formula  symmetry  case  method  remark  result
TbAs(100) grown on LaOBr(001)  -  -  r2SCAN+rVV10  -  shortest distance across 2.95 Å; interface dipole 0.15 eV
ceria (CeO2)  Fm-3m  -  r2SCAN  -  specific heat at 300 K 0.370 J/(g K)
Cu3 Se1 Te2  Imm2  -  r2SCAN  -  states at Fermi level with spin-orbit coupling 0.71 per eV per atom
In2CdTe2  P21/m  -  PET-OMAD-S (machine-learned potential)  without LO-TO splitting  highest zone-center phonon frequency 138 cm⁻¹
intermetallic Cu3AuIn  Imma  -  r2SCAN  -  plasma frequency 7.05 eV; rms Fermi velocity 10.2 ×10⁵ m/s; resistivity times mean free path 10.6 ×10⁻¹⁶ Ω m²; lowest plasma frequency 6.49 eV; highest plasma frequency 7.37 eV; resistivity times mean free path along best axis 9.76 ×10⁻¹⁶ Ω m²
Sr3TiV2O9 (strontium titanium vanadium oxide)  C2  -  r2SCAN+U  -  net magnetic moment 0.00 μB per atom
I4/mcm W5Si3(110) on I-42d SiO2(110), fit 2  -  -  r2SCAN+rVV10 with HSE06 band edges  this method failed a lab check: a barrier's change between two metals on one substrate  electron barrier 2.99 eV; hole barrier 4.84 eV
intermetallic ScCoZn2  Cmcm  -  r2SCAN  With all its spins parallel, the crystal lies 8.8 meV per spin above this order in r2SCAN, which is far more than in the model. So its spins don't follow the model, and none of these values can be relied on  mean spins with what they induce (Co) 0.88 μB
RbCdAuSe2 (rubidium cadmium gold selenide)  Cmme  -  r2SCAN+rVV10  -  field gradient Vzz (Se) -9.48 ×10²¹ V/m²; field gradient's asymmetry (Se) 0.98
GaV2S4 (gallium vanadium sulfide)  Imm2  -  r2SCAN  -  mean Bader basin volume (Ga) 21.5 Å³; mean Bader basin volume (V) 9.1 Å³; mean Bader basin volume (S) 22.8 Å³
Ga1 Li3 O5 Si1  Pna21  -  r2SCAN  -  mean electron effective mass 0.59 electron masses
Zr5CuSb3  P63/mcm  -  r2SCAN  -  mean interband ε2 from 800 to 2500 nm 35
C12H11Cl2N5O2  P-1  -  r2SCAN+rVV10  -  distance to the next valence band 0.29 eV
Cu2CdIn2Se5  Cm  -  r2SCAN with spin–orbit coupling  The undoped crystal's own electrons and holes change the coefficient by 10 μV/K or more up to 10¹⁹ per cm³ at 300 K, up to 10²⁰ at 600 K and up to 10²⁰ at 900 K, and the second set's often at heavier doping and lower temperature too. Those values, of which some even have their sign reversed, hang on the gap, and on giving electrons and holes the same relaxation time. r2SCAN can close a real gap. HSE06 gives these bands a gap of 0.58 eV  undoped conductivity over relaxation time (300 K) 0.88 ×10¹⁸ per Ω m s; undoped conductivity over relaxation time (600 K) 2.0 ×10¹⁸ per Ω m s; undoped conductivity over relaxation time (900 K) 3.5 ×10¹⁸ per Ω m s
Sc6GeTe2  Pnma  -  r2SCAN  -  net magnetic moment 0.00 μB per atom
KRhF4  C2/c  -  r2SCAN  -  electron mass (along b) 2.9 m_e; electron mass (along c) 3.0 m_e
intermetallic MgFePd2  P4/mmm  -  r2SCAN  -  plasma frequency 4.25 eV; rms Fermi velocity 4.47 ×10⁵ m/s; resistivity times mean free path 13.9 ×10⁻¹⁶ Ω m²; lowest plasma frequency 4.06 eV; highest plasma frequency 4.60 eV; resistivity times mean free path along best axis 12.0 ×10⁻¹⁶ Ω m²
Ag1 O3 Te1 Tl1  Iba2  -  r2SCAN+rVV10 and r2SCAN  -  elastic constant (C44) 8.2 GPa; elastic constant (C55) 14.9 GPa; elastic constant (C66) 8.7 GPa
CrB-type ThPt  -  -  r2SCAN  -  resistivity at 300 K 15.0 μΩ cm
intermetallic Sc3Zn2In4  C2/m  -  r2SCAN  -  permittivity at 633 nm (ε1) 2.6; permittivity at 633 nm (ε2) 21
Na3LiAg4F8 (sodium lithium silver fluoride)  C2/m  -  r2SCAN  -  hole mass (at 3° from c) 5.8 m_e; hole mass (along b) 12 m_e; hole mass (at 3° from the normal to the bc plane) 44 m_e
BaSrAs2  P-62m  -  r2SCAN+rVV10  -  highest phonon frequency 239 cm-1; mean phonon frequency 115 cm-1; Debye temperature of the mean phonon frequency 221 K; widest phonon gap 31 cm-1; zero point energy 21.4 meV/atom; isochoric specific heat at 298 K 0.258 J/(g K)
TiV3Ge2C2  P3m1  -  r2SCAN  -  electrons per atom (filled shells, Ge 4p) 2.9; band centre from the Fermi level (filled shells, Ge 4p) -3.70 eV; electrons per atom (filled shells, C 2p) 3.3; band centre from the Fermi level (filled shells, C 2p) -4.44 eV
rutile GeO2  P42/mnm  N on O's site next to a vacancy of O  r2SCAN  N_O–v_O(+4) may not be converged  metastable transition level above valence band (+4/+3) -0.63 eV
Na4BaAs2  R-3m  -  r2SCAN+SOC  -  mean electron effective mass 0.13 electron masses
intermetallic MgZr3Co2  P4/mmm  -  r2SCAN  -  quadrupole coupling size (Co) 2.66 MHz; highest NQR line (Co) 0.570 MHz
Mg3TiWN5 (magnesium titanium tungsten nitride)  Cm  -  r2SCAN  -  volume 9.9 Å³ per atom
SrHfSb2 (strontium hafnium antimonide)  R-3m  (10-11) facet, terminated by a half-occupied layer of Sr, with Sb beneath  r2SCAN+rVV10  -  work function 3.17 eV
3R-NbS2  -  +2.25% shear strain between [11-20] and [1-100]  optB88-vdW  -  density of states within about 0.2 eV of the Fermi level 0.967 states/eV per atom; mean Fermi velocity 2.140 10⁵ m/s; energy relative to the unstrained cell 1.693 meV/atom; shear stress 1.219 GPa
C5 Ge7 Pb4  Pm  on the lattice of Sn4Ge7C5  SOGGA  -  density of states within about 0.4 eV of the Fermi level 0.271 states/eV per atom
GaSe(0001) (P63/mmc) grown on AlInP2(112) [zincblende (110)]  -  -  r2SCAN+rVV10  -  work of separation 0.22 J/m²; shortest distance across 3.53 Å; interface dipole -0.09 eV
Cu2 S2 Te1 Zr1  C2/m  -  r2SCAN shifted to the HSE06 gap  -  calculated onset above band gap 0.26 eV; onset of direct absorption at 10 per μm 1.73 eV; direct absorption at 589 nm 16 per μm; efficiency of an ideal solar cell 0.5 μm thick by direct absorption 19.3 %